Computed values

r2SCAN meta-GGA run on Ba2Fe2Rh2As3P in C2 finished: unit-cell volume (20 atoms) = 403.4 Å³
MACE-MPA-0 (machine-learned potential) run on Co2PtCu4 in R3m finished: unit-cell volume (hexagonal axes, 21 atoms) = 261.9 Å³